- Zr6In5Sn [Immm]: r²SCAN per-atom electron population of the occupied Zr(4d) states 3.1, EF-referenced center of mass of the occupied Zr 4d partial DOS -1.64 eV, per-atom electron population of the occupied In(5s) states 1.1, EF-referenced center of mass of the occupied In 5s partial DOS -6.19 eV, per-atom electron population of the occupied In(5p) states 2.3, EF-referenced center of mass of the occupied In 5p partial DOS -2.87 eV
- Sr2ZnAl [R3m]: r²SCAN+rVV10 real dielectric function ε1(633 nm) -8.7, imaginary part of the dielectric function at 633 nm 8.6
- Fe4Al9 [P4/mmm], double counting: fixed, kelvin: 600: r²SCAN+DMFT at 600 K with a fixed double counting, paramagnetic PM-state E_gap (DMFT) 0.0 eV
- cubic PrH2: LDA formation energy from the elements -0.75 eV per atom [observed: formation enthalpy -200 kJ/mol (single crystal, 298 K)]
- RuP3 [P-1]: r²SCAN formation energy relative to the convex hull 0.0 meV per atom, crystal binding energy relative to isolated atoms 4.72 eV per atom, ρ 5.26 g/cc
- C49 TiSi2 [Cmcm]: r²SCAN formation energy from the elements -0.55 eV per atom [observed: TiSi2 (Fddd): formation enthalpy -42.9 kcal/mol (298 K)]
- PtIr2Cu3 [P-6m2], at the lattice parameters of PtNi2Cu3: rSCAN density of states within about 0.2 eV of the Fermi energy 0.917 states/eV per atom
- CeYAc2O6 [P2_1/c]: r²SCAN+U average net Bader charge per Ce atom 2.06 e, average net Bader charge per Y atom 2.20 e, average net Bader charge per Ac atom 2.23 e, average net Bader charge per O atom -1.45 e